Calculations on PtS2 (P-3m1) with PET-OMat-S+D3(BJ) (machine-learned potential) yield a unit-cell volume of 51.75 Å³ and a number of atoms in the cell of 3.